Simulation summary

* scheelite-type hafnium germanate: an optimally tuned hybrid (PBE-based) optimally tuned short-range exact-exchange fraction 27.5 %, quadratic spread of the Wannier function used to tune the functional 1.01 Å²
* hexagonal YGaO$_{3}$ (P6$_{3}$cm, no. 185): an optimally tuned hybrid (PBE-based) optimally tuned short-range exact-exchange fraction 25.3 %, quadratic spread of the Wannier function used to tune the functional 1.05 Å²
* SrGeN$_{2}$ (P2$_{1}$2$_{1}$2$_{1}$, no. 19): an optimally tuned hybrid (PBE-based) optimally tuned short-range exact-exchange fraction 19.5 %, quadratic spread of the Wannier function used to tune the functional 1.87 Å²
* Ba$_{2}$Cu$_{2}$ZrSe$_{5}$ (C2/m, no. 12): an optimally tuned hybrid (PBE-based) optimally tuned short-range exact-exchange fraction 35.8 %, quadratic spread of the Wannier function used to tune the functional 2.94 Å²
* sodium tetrachlorobismuthate (P2/c, no. 13): an optimally tuned hybrid (PBE-based) optimally tuned short-range exact-exchange fraction 42.0 %, quadratic spread of the Wannier function used to tune the functional 1.33 Å²
* 2H-copper scandium oxide: an optimally tuned hybrid (PBE-based) optimally tuned short-range exact-exchange fraction 29.1 %, quadratic spread of the Wannier function used to tune the functional 0.76 Å²